At the r²SCAN level, Tl2CrO4 (space group Pnma) shows a volume of the unit cell (Z = 4) of 502.9 Å³.

According to r2SCAN+rVV10, Kr (space group Fm-3m) has a unit cell volume (4 atoms) of 172.4 Å³.

At the r2SCAN+rVV10 level, TiMoSnS6 (space group R3) shows a unit cell volume (hexagonal axes) of 559.8 Å³ and a number of formula units Z of 3.

At the LDA level, NiAs-type AuSn shows a unit cell volume of 87.88 Å³ and a number of atoms in the cell of 4.

According to AM05, Ag2InBSe4 (space group I-4) has a volume of the conventional unit cell of 368.2 Å³ and a number of atoms in the cell of 16.

According to r²SCAN, Au₆NiV (space group #123) has a unit cell volume of 131.8 Å³ and a number of atoms in the cell of 8.

According to HSE06+D3, F₂O₆P₂Ti (space group #164) has a unit-cell volume (Z = 1) of 142.0 Å³.

At the r2SCAN+rVV10 level, N₂Sr₂Zn (space group #139) shows a volume of the unit cell of 187.3 Å³, a number of formula units Z of 2 and a volume per atom of 18.73 Å³.

According to r²SCAN, B₂BeO₄ (space group #31) has a unit cell volume of 97.58 Å³ and a number of atoms in the cell of 14.

At the r2SCAN+U+rVV10 level, Cl₃Mo (space group #163) shows a volume of the unit cell (Z = 4) of 388.2 Å³.

According to r²SCAN, ScHfAg (space group Cmcm) has a conventional cell volume of 248.0 Å³ and a number of atoms in the cell of 12.

At the PET-OMat-S (machine-learned potential) level, CrFe3O6 (space group R3) shows a unit cell volume (hexagonal axes) of 315.6 Å³ and a number of formula units Z of 3.

According to MACE-MPA-0 (machine-learned potential), Ga₂Ir (space group #71) has a unit cell volume of 104.6 Å³ and a number of formula units Z of 2.

According to GGA-PBE, Al₂AsGa₂N₃ (space group #156) has a unit cell volume (8 atoms) of 108.7 Å³.

According to r²SCAN, BiCuW2O8 (space group P-1) has a volume of the conventional unit cell (Z = 1) of 159.8 Å³.

At the GGA-PBEsol level, CaH₆Li₂Sr (space group #123) shows a volume of the conventional unit cell of 98.77 Å³ and a number of formula units Z of 1.